Computed values

Compound  Symmetry  Functional  Result
Au9Cu  P2/m  PBEsol  volume 16.5 A^3/atom
TaFe4Al  F-43m  r2SCAN  plasma energy ħω_p 3.26 eV; root-mean-square Fermi velocity 3.15 ×10⁵ m/s; product of resistivity and mean free path 15.9 ×10⁻¹⁶ Ω m²; transport spin polarization 7 %
Zr3Ir2Zn  Pmma  r2SCAN  density of states at the Fermi energy including spin-orbit interaction 0.39 per eV per atom; cohesive energy per atom with spin-orbit coupling (SOC) 5.89 eV per atom
Pr2S6TbTl3  C2/m  r²SCAN+rVV10  centre of gravity of the occupied S 3p states with respect to the top of the valence band -2.43 eV